Computed values

GFN1-xTB (tight binding) run on trigonal Al₃PAs₂ [P3m1] finished: unit-cell volume = 129.1 Å³, number of formula units Z = 1
vdW-DF-C09 run on trigonal In₂GaSb₂As [P3m1] finished: unit-cell volume = 186.9 Å³, number of atoms in the cell = 6
DFT (r2SCAN) run on orthorhombic Li₈Fe₃N₆ [Ibam] finished: unit-cell volume = 648.0 Å³, number of formula units Z = 4, volume per atom = 9.530 Å³
DFT-PBE run on hexagonal ScMg₂Se₃F [P6̄m2] finished: unit-cell volume (7 atoms) = 131.1 Å³
DFT-PBE run on monoclinic Sr₂Mg(BO₃)₂ [C2/m] finished: unit-cell volume = 257.2 Å³, number of atoms in the cell = 22
PET-OMAD-S (machine-learned potential) run on Ga5AlP6 [Cm] finished: unit-cell volume (Z = 2) = 484.2 Å³
DFT-PBEsol run on tetragonal Tl₂SnPbI₆ [P4/mmm] finished: unit-cell volume = 459.1 Å³, number of formula units Z = 1
DFT (r2SCAN) run on GdSeF [P4/nmm] finished: unit-cell volume = 109.9 Å³, number of atoms in the cell = 6, volume per atom = 18.31 Å³